{"formula": "MgZnS2", "sg": "Pmc21", "xc": "r²SCAN", "shear modulus [GPa]": 25.9, "Young's modulus [GPa]": 68.9, "Poisson ratio": 0.33, "density [g/cm³]": 3.02, "hydrostatic bulk modulus [GPa]": 68.0, "universal anisotropy index": 0.15}
{"formula": "strontium neptunium plutonium oxide (Sr2NpPuO6)", "sg": "P2_1/c", "xc": "r2SCAN shifted to the HSE06 gap", "refractive index at 589 nm (perpendicular to the ab plane)": 2.19, "refractive index at 589 nm (along a)": 2.26, "refractive index at 589 nm (along b)": 2.29}
{"formula": "Cl7I2Sb", "sg": "P-1", "xc": "optB86b-vdW", "Debye mean of the sound speeds [km/s]": 1.18, "highest sound speed in any direction [km/s]": 2.95, "lowest sound speed in any direction [km/s]": 0.77, "acoustic impedance of a polycrystal [MRayl]": 6.6, "least lattice thermal conductivity at 300 K by Cahill's model [W/(m K)]": 0.23}
{"formula": "intermetallic Ta2NbIr", "sg": "Fm-3m", "xc": "r²SCAN", "states at Fermi level with spin-orbit coupling [per eV per atom]": 0.22, "cohesive energy with spin-orbit coupling [eV/atom]": 7.41}
{"formula": "tetragonal OSZr", "xc": "r²SCAN", "gap slope with pressure [meV/GPa]": -19.5, "computed gap slope with log volume [eV]": 3.49, "computed least direct gap slope with log volume [eV]": 3.49, "hydrostatic bulk modulus [GPa]": 179}
{"formula": "BaCuCmS3", "sg": "Cmcm", "xc": "r²SCAN", "computed least direct gap [eV]": 1.68}
{"formula": "monoclinic HfO2", "case": "N_O-Y_Hf associate", "xc": "HSE", "binding energy (positive if they attract) (Fermi level at mid-gap) [eV]": -0.42, "binding energy (positive if they attract) (Fermi level at the conduction band's bottom) [eV]": -0.42, "binding energy (positive if they attract) (between neutral defects) [eV]": 1.59}
{"formula": "cesium thallium iron fluoride (Cs2TlFeF6)", "sg": "Fm-3m", "xc": "r2SCAN+U and HSE06", "electronic permittivity": 2.62, "ionic permittivity": 9.48, "refractive index": 1.62, "birefringence": 0.000, "reflectance below the gap": 0.056, "electronic polarisability [Å³ per formula unit]": 16.4}
{"formula": "silver palladium indium fluoride (AgPdInF6)", "sg": "P4_2nm", "xc": "r²SCAN", "mean electron effective mass [m_e]": 26.00}
{"formula": "intermetallic FeRh2Pt5", "sg": "Fmmm", "xc": "r²SCAN", "magnetisation [T]": 0.71, "spin polarisation at Fermi level [%]": -8}
{"formula": "sodium gold barium selenide (NaAuBaSe2)", "sg": "P2/c", "xc": "OFR2", "computed band gap [eV]": 2.07}
{"formula": "hexagonal perovskite BaLa4O15Ti4", "xc": "r²SCAN", "nearest neighbours (Ti–O) [Å]": 1.86, "nearest neighbours (La–O) [Å]": 2.45, "nearest neighbours (Ba–O) [Å]": 2.66}
{"formula": "Ag3Ge3P6Sn2 (211) surface", "sg": "I-43m", "case": "outermost layer Ge2P2, subsurface 2 Ag, from the bulk band edges", "xc": "r²SCAN", "surface electron affinity [eV]": 4.59}
{"formula": "sodium silver neptunium selenide (Na2Ag2NpSe4)", "sg": "C2/m", "xc": "r²SCAN", "cohesive energy [eV/atom]": 3.58, "density [g/cm³]": 6.12, "formation energy with spin-orbit coupling [eV/atom]": -1.086}
{"formula": "intermetallic Ti3Nb2Mo3", "sg": "Immm", "xc": "r²SCAN", "plasma frequency [eV]": 5.29, "rms Fermi velocity [×10⁵ m/s]": 3.72, "resistivity times mean free path [×10⁻¹⁶ Ω m²]": 7.02, "lowest plasma frequency [eV]": 4.85, "highest plasma frequency [eV]": 6.04, "resistivity times mean free path along best axis [×10⁻¹⁶ Ω m²]": 5.24}
{"formula": "PdPt3Al4", "sg": "R3", "xc": "r²SCAN", "mean Bader charge (Pd) [e]": -1.46, "mean Bader charge (Pt) [e]": -2.32, "mean Bader charge (Al) [e]": 2.11}